According to r²SCAN, tetragonal TaAl14 (space group P4_2/mnm, no. 136) has an enthalpy of formation of 0.01 eV/atom.

At the r2SCAN+rVV10 level, trigonal Sm2NiGeRu2O12 (space group P312, no. 149) shows an enthalpy of formation of -2.01 eV/atom.

According to r2SCAN+U+rVV10, Sn2VF6 (space group C2/m) has an enthalpy of formation of -2.52 eV/atom.

At the r²SCAN level, orthorhombic KW2O5(AsO4) (space group P2_12_12_1, no. 19) shows an enthalpy of formation of -2.09 eV/atom.

At the r²SCAN level, hexagonal Zr4Ti3 (space group P6_3/m, no. 176) shows an enthalpy of formation of 0.05 eV/atom.

According to r2SCAN+rVV10, monoclinic P2N6H10S (space group P2_1/c, no. 14) has an enthalpy of formation of -0.45 eV/atom.

At the r²SCAN level, orthorhombic PuSiPO (space group Pmc2_1, no. 26) shows an enthalpy of formation of -1.31 eV/atom.

According to r2SCAN+rVV10, rhombohedral ScInTe3 (space group R3m, no. 160) has an enthalpy of formation of -0.91 eV/atom.

According to SevenNet-l3i5 (machine-learned potential), B19 TiAu (space group Pmma, no. 51) has an enthalpy of formation of -0.41 eV/atom.

Experimentally, MgO2 (Pa-3) has a formation enthalpy of -622 kJ/mol (298 K). At the PBEsol+D3 level, orthorhombic MgO2 (space group Cmcm, no. 63) shows an enthalpy of formation of -1.64 eV/atom.

At the r2SCAN+rVV10 level, orthorhombic Sc2Te2S (space group Pbcn, no. 60) shows an enthalpy of formation of -1.62 eV/atom.

Experimentally, BeS (F-43m) has a formation enthalpy of -55.8 kcal/mol (298 K). According to BEEF-vdW, tetragonal BeS (space group P4_2/mnm, no. 136) has an enthalpy of formation of -1.06 eV/atom.

According to rVV10, orthorhombic W2Re (space group Cmmm, no. 65) (remark: doubtful: it includes the strain energy of another functional's geometry) has an enthalpy of formation of 0.07 eV/atom.

According to r²SCAN, orthorhombic YCuP2 (space group Fmm2, no. 42) has an enthalpy of formation of -0.99 eV/atom.

At the r2SCAN+rVV10 level, triclinic C18H42O2OsP2 (space group P-1, no. 2) shows an enthalpy of formation of -0.21 eV/atom.

At the MACE-MPA-0 (machine-learned potential) level, monoclinic NaLa2AgTe4 (space group P2/m, no. 10) shows an enthalpy of formation of -1.19 eV/atom.

According to r2SCAN+rVV10, K3SbTe4 (space group I-43m) has an enthalpy of formation of -0.81 eV/atom.

At the r²SCAN level, orthorhombic TiNi5Al2 (space group Cmmm, no. 65) shows an enthalpy of formation of -0.47 eV/atom.

At the optB86b-vdW level, orthorhombic Pb3SnS2Se2 (space group Pmm2, no. 25) shows an enthalpy of formation of -0.61 eV/atom.

At the r2SCAN+rVV10 level, orthorhombic ordered AlSb0.75As0.25 (space group Pmn2_1, no. 31) shows an enthalpy of formation of -0.31 eV/atom.

According to r²SCAN, monoclinic K4BiNp3O12 (space group C2/m, no. 12) has an enthalpy of formation of -2.66 eV/atom.

As measured, GaAs (F-43m) has a formation enthalpy of -71 kJ/mol (298 K). At the BEEF-vdW, with its ensemble's spread level, zinc-blende GaAs (space group F-43m) shows an enthalpy of formation of -0.35 eV/atom.

According to r²SCAN, rhombohedral BaNiCuGa (space group R3m, no. 160) has an enthalpy of formation of -0.27 eV/atom.

At the r²SCAN level, tetragonal Ti3TcO (space group P4/mmm, no. 123) shows an enthalpy of formation of -1.42 eV/atom.